Compound; Symmetry; Method; Sizes of the largest moments within atomic spheres (Ni) [μB]; Sizes of the largest moments within atomic spheres (V) [μB]
NiV(PO4)2; P21/m; HSE06; 1.72; 0.78